According to r2SCAN+U, CrMoO$_{4}$ in No. 109 has a magnetisation of 0.73 T. At the r2SCAN+U level, Ce2Zr2O7 in Fd-3m shows a magnetisation of 0.15 T. According to r2SCAN+U, titanium(II) oxide (TiO) in No. 1 has a magnetisation of 0.16 T and a spin polarisation at Fermi level of 91 %. At the r²SCAN level, Zr$_{2}$Fe$_{3}$Co in No. 194 shows a magnetisation of 0.95 T and a spin polarisation at Fermi level of -5 %. At the r2SCAN+U level, LiPuSnCl$_{6}$ in No. 163 shows a magnetisation of 0.24 T. According to r²SCAN, Fe$_{4}$ZnGe in No. 12 has a magnetisation of 1.59 T and a spin polarisation at Fermi level of 22 %. At the r²SCAN level, ScCoNi$_{2}$C in No. 123 shows a magnetisation of 0.37 T and a spin polarisation at Fermi level of 33 %. At the r²SCAN level, Zr3Mn2In3 in P-62m shows a magnetisation of 0.31 T and a spin polarisation at Fermi level of 5 %. At the r²SCAN level, Co$_{5}$Ir$_{4}$ in No. 139 shows a magnetisation of 1.04 T and a spin polarisation at Fermi level of -30 %. At the r2SCAN+U level, Fe$_{7}$(HPO$_{4}$)$_{4}$(PO$_{4}$)$_{2}$ in No. 2 shows a magnetisation of 0.11 T. According to r2SCAN+U, RbCaUCl$_{6}$ in No. 163 has a magnetisation of 0.11 T. At the r²SCAN level, Zr$_{2}$Ru$_{5}$Si$_{2}$Sb in No. 127 shows a magnetisation of 0.022 T and a spin polarisation at Fermi level of -5 %.